According to HSEsol, LuAl2N3 (Imm2) has a volume of the unit cell of 144.7 Å³, a number of formula units Z of 2 and a volume per atom of 12.06 Å³.

At the r²SCAN+D3(BJ)-ATM level, the tungsten hafnium molybdenum sulfide WHfMo₂S₈ (P-6m2) shows a volume of the unit cell (12 atoms) of 229.0 Å³.

According to PBE+D3(BJ), cadmium indium selenide (CdIn<sub>2</sub>Se<sub>4</sub>) (No. 121) has a volume of the unit cell (14 atoms) of 398.3 Å³ and a volume per atom of 28.45 Å³.

According to GGA-PBEsol, lead bismuth oxide (Pb<sub>7</sub>Bi<sub>3</sub>O<sub>2</sub>) (No. 139) has a volume of the unit cell (24 atoms) of 659.5 Å³.